Computed values

With hybrid DFT (HSE06), we obtain for ordered ZnSn0.5Ge0.5P0.5As1.5 (space group P1) a mean interatomic distance between tin and its 4 nearest neighbouring atoms of 2.582 Å.